Calculated properties

formula & theory & remark & result \\
\hline
monolayer MoSe2 on Os(0001) & r²SCAN+rVV10 & - & unrelaxed work of separation 1.37 J/m²; spacing 2.46 Å; work function of the contact 5.46 eV; change of vacuum level on adding the sheet -0.858 eV \\
1L-HfSe2 contacted by Ti (0001) & r²SCAN+rVV10 & the sheet didn't stay whole & unrelaxed work of separation 2.53 J/m²; spacing 2.07 Å; work function of the contact 4.74 eV; change of vacuum level on adding the sheet 0.0447 eV \\
1L-SnS contacted by AuAl2 (111) & r²SCAN+rVV10 & the sheet didn't stay whole & unrelaxed work of separation 1.21 J/m²; spacing 2.42 Å; work function of the contact 4.45 eV \\
1L-SnSe contacted by Cr (110) & r²SCAN+rVV10 & the sheet didn't stay whole & unrelaxed work of separation 4.26 J/m²; work function of the contact 5.01 eV; change of vacuum level on adding the sheet 0.343 eV \\
1L-MoSSe (S side down) contacted by Sc (10-10) & r²SCAN+rVV10 & the sheet didn't stay whole & unrelaxed work of separation 3.49 J/m²; spacing 1.61 Å; work function of the contact 3.70 eV; change of vacuum level on adding the sheet 0.729 eV \\
1L-GeS contacted by Pd (100) & r²SCAN+rVV10 & the sheet didn't stay whole & unrelaxed work of separation 3.173 J/m²; spacing 1.75 Å; work function of the contact 5.170 eV; change of vacuum level on adding the sheet -0.844 eV \\
1L-PbI2 contacted by Sn (100) & r²SCAN+rVV10 & - & unrelaxed work of separation 0.247 J/m²; spacing 3.66 Å; work function of the contact 4.17 eV; change of vacuum level on adding the sheet -0.0928 eV \\
1L-ZrNCl contacted by Ti (10-11) & r²SCAN+rVV10 & the sheet didn't stay whole & unrelaxed work of separation 1.48 J/m²; spacing 2.20 Å; work function of the contact 4.22 eV; change of vacuum level on adding the sheet 0.157 eV \\
1L-antimonene contacted by AuIn2 (111) & r²SCAN+rVV10 & - & unrelaxed work of separation 0.537 J/m²; spacing 2.666 Å; work function of the contact 4.226 eV; change of vacuum level on adding the sheet -0.040 eV \\
1L-WSi2N4 contacted by TaS2 & r²SCAN+rVV10 & - & unrelaxed work of separation 0.335 J/m²; spacing 3.309 Å; work function of the contact 6.123 eV; change of vacuum level on adding the sheet -0.916 eV \\
1L-SnS2 contacted by AuIn2 (111) & r²SCAN+rVV10 & - & unrelaxed work of separation 0.643 J/m²; spacing 2.382 Å; work function of the contact 4.231 eV; change of vacuum level on adding the sheet 0.913 eV \\
monolayer PtSe2 on NiTe2 & r²SCAN+rVV10 & - & unrelaxed work of separation 0.317 J/m²; spacing 3.26 Å; work function of the contact 4.67 eV; change of vacuum level on adding the sheet 0.154 eV \\
monolayer GeS on TiN(100) & r²SCAN+rVV10 & - & unrelaxed work of separation 0.702 J/m²; spacing 2.867 Å; work function of the contact 2.805 eV; change of vacuum level on adding the sheet 0.780 eV \\
1L-MoSe2 contacted by Nb2CS2 & r²SCAN+rVV10 & - & unrelaxed work of separation 0.375 J/m²; spacing 3.148 Å; work function of the contact 5.790 eV; change of vacuum level on adding the sheet -0.306 eV \\
1L-WS2 contacted by RuAl (110) & r²SCAN+rVV10 & - & unrelaxed work of separation 1.29 J/m²; spacing 2.40 Å; work function of the contact 4.86 eV; change of vacuum level on adding the sheet -0.219 eV \\
monolayer WSe2 on Al(111) & r²SCAN+rVV10 & - & unrelaxed work of separation 0.363 J/m²; spacing 3.42 Å; work function of the contact 4.13 eV; change of vacuum level on adding the sheet 0.0216 eV \\